DFT results

| formula | space group | functional | mean imaginary dielectric constant ε₂ due to interband transitions at wavelengths of 800 to 2500 nm |
|---|---|---|---|
| HfZr<sub>2</sub>Ge<sub>2</sub> | No. 127 | DFT-r2SCAN | 28 |
| YAg2Al3 | P6/mmm | DFT-r2SCAN | 23 |
| Y<sub>2</sub>IrGa<sub>2</sub> | No. 12 | DFT-r2SCAN | 31 |
| Mn2ZnC | P63/mmc | DFT-r2SCAN | 38 |
| Ag2PdSn | F-43m | DFT-r2SCAN | 17 |
| InTaSe<sub>2</sub> | No. 187 | DFT-r2SCAN | 20 |
| VRhPt | No. 63 | DFT-r2SCAN | 51 |
| La<sub>3</sub>RuC<sub>3</sub> | No. 63 | DFT-r2SCAN | 20 |
| SrAg<sub>3</sub>Au<sub>8</sub> | No. 160 | DFT-r2SCAN | 42 |
| LaYTe2 | R3m | r2SCAN+rVV10 | 33 |
| PrRe<sub>2</sub> | No. 194 | DFT-r2SCAN | 71 |
| Ba2InGa4Sn3 | P-4m2 | DFT-r2SCAN | 29 |
| Fe<sub>3</sub>Ru | No. 123 | DFT-r2SCAN | 46 |
| La2RhIr3Ga4 | P-4m2 | DFT-r2SCAN | 35 |
| Y<sub>2</sub>Ta<sub>2</sub>C<sub>3</sub> | No. 12 | DFT-r2SCAN | 17 |
| Ba<sub>4</sub>Pt<sub>3</sub>Au | No. 25 | DFT-r2SCAN | 8.0 |
| Hf<sub>3</sub>GaCN | No. 164 | DFT-r2SCAN | 34 |
| Ag<sub>6</sub>ZnAl | No. 187 | DFT-r2SCAN | 37 |
| Y3CuGa3Sn2 | P-62m | DFT-r2SCAN | 28 |
| TiPtSi | No. 11 | DFT-r2SCAN | 28 |
| SrCa<sub>2</sub>AlO | No. 123 | DFT-r2SCAN | 4.2 |
| MnFe2Co3 | P4/mmm | DFT-r2SCAN | 27 |